[r²SCAN shifted to the HSE06 gap] CaTl2P2O6 (R-3m): refractive index at 589 nm (across c) = 1.98, refractive index at 589 nm (along c) = 1.96
[r²SCANh] Zn16AuGe8Si8As31 (P1): energy of formation = -0.25 eV per atom
[DFT-r2SCAN] CaZn2TeO6 (R3), at 300 K: lattice thermal conductivity = 2.1 W/(m K), isotopically pure lattice thermal conductivity = 2.1 W/(m K), lattice thermal conductivity in 100 nm grains = 1.7 W/(m K), lattice thermal diffusivity = 0.77 mm²/s, isochoric heat capacity = 2.71 MJ/(m³ K), heat capacity weighted anharmonic linewidth percent of frequency = 4.5
[DFT-r2SCAN] IrCsO4 (I4_1/a): distance to the next valence band of its spin = 0.02 eV
[DFT-HSE06] Rh5Ta4Sb5(312) surface (I-4), outermost layer Ta2RhSb3 (out of Ta4Rh3Sb4), subsurface Rh (out of RhSb) and Rh, from the bulk band edges: surface ionization energy = 5.11 eV
[DFT-HSE06] Zn2MnP2O8 (P2_1/c): sizes of the largest moments within atomic spheres (Mn) = 4.22 μB
[PET-OMAD-S (machine-learned potential)] Ru2NbTi (P4/mmm): bulk modulus = 225 GPa
[HSE06 + SOC] BZT (barium zinc tantalum oxide), mobile electrons: Seebeck coefficient at 900 K (doping 1e+18 per cm³) = -709 μV/K, Seebeck coefficient at 900 K (doping 1e+19 per cm³) = -511 μV/K, Seebeck coefficient at 900 K (doping 1e+20 per cm³) = -322 μV/K, Seebeck coefficient at 900 K (doping 1e+21 per cm³) = -166 μV/K